First-principles data

HgAg2SiS4 (I-42m) by PET-OMAD-S (machine-learned potential) -> volume of the conventional unit cell (16 atoms) 346.9 Å³
delafossite copper aluminum dioxide (R-3m) by GGA-PBEsol -> volume of the conventional unit cell (hexagonal axes) 119.1 Å³, number of formula units Z 3
Ta3VW (C2/m) by r²SCAN -> volume of the conventional unit cell 337.2 Å³, number of formula units Z 4
MnFe2Pt (Pmm2) by GGA-PBE -> volume of the conventional unit cell 107.4 Å³, number of formula units Z 2
BaPb2Zn3O6 (C2) by MACE-MPA-0 (machine-learned potential) -> volume of the conventional unit cell 401.5 Å³, number of atoms in the cell 24
Be4SiN4 (P2/m) by r²SCAN -> volume of the conventional unit cell 64.35 Å³, number of atoms in the cell 9, volume per atom 7.150 Å³
Zn4CuAg3 (R-3m) by GGA-PBEsol -> volume of the conventional unit cell (hexagonal axes) 351.6 Å³, number of formula units Z 3
aluminium thiophosphate (P-42c) by r²SCAN -> volume of the conventional unit cell (Z = 2) 307.1 Å³, volume per atom 25.59 Å³
TaNiGe (Pnma) by r²SCAN -> volume of the conventional unit cell 167.6 Å³, number of atoms in the cell 12, volume per atom 13.97 Å³
LuCo4P3 (P4/mmm) by r²SCAN -> volume of the conventional unit cell (Z = 1) 98.24 Å³, volume per atom 12.28 Å³
vacancy-ordered double perovskite K2TiCl6 (Fm-3m) by LDA -> volume of the conventional unit cell (Z = 4) 841.2 Å³
cuprous hydride (P63mc) by GGA-PBEsol -> volume of the conventional unit cell 30.67 Å³, number of formula units Z 2